DFT results

| formula | symmetry | system | theory | remark | result |
|---|---|---|---|---|---|
| C14H21BrO3 | P21 | - | r²SCAN+rVV10 | - | Vzz(Br) 68.2 ×10²¹ V/m²; asymmetry parameter of the electric field gradient at Br 0.09; abs(CQ) for Br 509 MHz; highest NQR transition frequency for Br 255 MHz |
| Ba2PdBi2 | C2/m | - | r²SCAN+rVV10 | - | mean Bader atomic volume of barium 30.0 Å^3; mean Bader atomic volume of palladium 26.8 Å^3; mean Bader atomic volume of bismuth 40.2 Å^3 |
| Cu5InP | P4/mmm | - | r²SCAN | - | volume 14 A^3/atom |
| RhTa5O14 | P-1 | - | r²SCAN+rVV10 | - | compression modulus 161 GPa |
| SrPt3In3 | Pmmn | - | r²SCAN | - | Vzz(Sr) 1.05 ×10²¹ V/m²; asymmetry parameter of the electric field gradient at Sr 0.21; abs(CQ) for Sr 7.76 MHz; highest NQR transition frequency for Sr 1.29 MHz |
| BaV2P2O8 | R-3 | temperature: 300 | Boltzmann equation in PET-OMat, on a structure that the potential relaxed and DFT didn't | - | MLIP-BTE ⟨κ_lat⟩ at 300 K 2.16 W/(m K); maximum directional lattice thermal conductivity κ_lat at T = 300 K (BTE with MLIP force constants) 2.72 W/(m K); Boltzmann-transport lattice thermal conductivity κl along the poorest-conducting direction at 300 K from a machine-learned force field 1.03 W/(m K); ratio of largest to smallest principal lattice thermal conductivity at 300 K from the phonon Boltzmann equation with a machine-learnt potential 2.64; κL,avg (300 K, isotopically pure, BTE, MLIP) 2.17 W/(m K); MLIP-BTE average phonon linewidth normalized by frequency at 300 K 2.75 % |
| CaZnP | C2/m | - | r²SCAN | - | implicit (volume expansion) part of the temperature derivative of the energy gap at 300 K -0.08 meV/K; ΔEg from zero-point lattice expansion -11 meV; lattice-expansion term of the band-gap renormalisation at 300 K -27 meV |
| B4 MgSe | - | selenium-site vacancy (V_{Se}), optimal growth conditions for forming the defect | r²SCAN+rVV10 with HSE06 band edges | further charges may be stable | formation energy ΔEf with the Fermi level at the center of the bandgap 1.30 eV |